TlInS2-III by DFT (r2SCAN) => 1D u_rms(Tl) at 0 K 0.047 angstrom, 1D u_rms(In) at 0 K 0.042 angstrom, 1D u_rms(S) at 0 K 0.056 angstrom
hexagonal MoSeS (space group P-6m2) by r2SCAN+rVV10 => 1D u_rms(Mo) at 0 K 0.032 angstrom, 1D u_rms(Se) at 0 K 0.037 angstrom, 1D u_rms(S) at 0 K 0.045 angstrom